Task: estimate the PET-OMAD-S (machine-learned potential) result for rhombohedral InGaSbBi (space group R3m).
Answer: unit cell volume (hexagonal axes) 1589 Å³ and number of atoms in the cell 48

Q: What does r2SCAN+rVV10 give for rhombohedral ZnCaTeSe (space group R3m)?
A: The unit cell volume (hexagonal axes, Z = 3) is 380.8 Å³.

Q: What does MEAM (force field) give for trigonal Cu2Co3 (space group P-3m1)?
A: The unit cell volume is 113.7 Å³ and the number of atoms in the cell is 10.

Task: estimate the PBEsol result for D03-ordered triiron aluminide.
Answer: unit cell volume (Z = 4) 181.5 Å³

Q: What does LDA give for rhombohedral Al2PAs (space group R3m)?
A: The unit cell volume (hexagonal axes, 12 atoms) is 253.6 Å³ and the volume per atom is 21.14 Å³.

Q: What does r2SCAN give for cubic RuKO3 (space group Pm-3m)?
A: The unit cell volume is 57.91 Å³ and the number of atoms in the cell is 5.

Task: estimate the r2SCAN result for monoclinic AlGaAg (space group C2/m).
Answer: unit cell volume (Z = 4) 207.7 Å³ and volume per atom 17.31 Å³

Task: estimate the rev-vdW-DF2 result for BiNbS2 (space group P-6m2).
Answer: unit cell volume (4 atoms) 87.12 Å³ and volume per atom 21.78 Å³

Task: estimate the PBEsol result for InS (space group Pnnm).
Answer: unit cell volume 184.6 Å³, number of formula units Z 4 and volume per atom 23.07 Å³

Task: estimate the MS1 result for monoclinic CaSrO4 (space group C2/m) (remark: doubtful: it relaxed to a cell whose proportions differ from the given one's by over 8%).
Answer: unit cell volume (12 atoms) 172.2 Å³

Q: What does HSE06 give for cubic InPdCuY (space group F-43m)?
A: The unit cell volume is 303.6 Å³ and the number of atoms in the cell is 16.

Task: estimate the vdW-DF3-opt2 result for monoclinic Al3Zn3Sb2AsSe3 (space group Cm).
Answer: unit cell volume 603.4 Å³ and number of atoms in the cell 24

Task: estimate the r2SCAN result for monoclinic Pd3BaSi5 (space group Cm).
Answer: unit cell volume 348.7 Å³ and number of atoms in the cell 18

Task: estimate the MACE-MPA-0+D3(BJ) (machine-learned potential) result for trigonal Mg2SrAs2 (space group P-3m1).
Answer: unit cell volume (5 atoms) 121.9 Å³

Q: What does SevenNet-0 (machine-learned potential) give for tetragonal Ni2PtFe3 (space group P4/mmm)?
A: The unit cell volume (6 atoms) is 73.39 Å³.

Q: What does r2SCAN give for tetragonal Ti2AlN3 (space group I4/mmm)?
A: The unit cell volume is 109.6 Å³ and the number of formula units Z is 2.

Task: estimate the r2SCAN+rVV10 result for KBa7Bi2SbTe3 (space group P1).
Answer: unit cell volume 575.7 Å³, number of formula units Z 1 and volume per atom 41.12 Å³

Q: What does r2SCAN+D4 give for trigonal BiGaZnSe (space group P3m1)?
A: The unit cell volume is 108.4 Å³, the number of atoms in the cell is 4 and the volume per atom is 27.10 Å³.

Task: estimate the PBEsol result for LaPt3B (space group P6/mmm).
Answer: unit cell volume 164.0 Å³ and number of atoms in the cell 10

Task: estimate the r2SCAN result for orthorhombic Sn2PdNb2 (space group Imma).
Answer: unit cell volume (Z = 20) 1964 Å³ and volume per atom 19.64 Å³

Q: What does r2SCAN give for trigonal ScY2Rb3Se2S4 (space group P-3m1)?
A: The unit cell volume is 329.9 Å³, the number of formula units Z is 1 and the volume per atom is 27.49 Å³.

Q: What does PBEsol give for Pt3Cd (space group Pm-3m)?
A: The unit cell volume is 62.93 Å³ and the number of formula units Z is 1.

Task: estimate the optB86b-vdW result for rhombohedral cadmium cyanamide (space group R-3m).
Answer: unit cell volume (hexagonal axes) 159.6 Å³ and number of formula units Z 3

Task: estimate the LDA result for tetragonal SnCs2Cl2I2 (space group I4/mmm).
Answer: unit cell volume 539.9 Å³ and number of formula units Z 2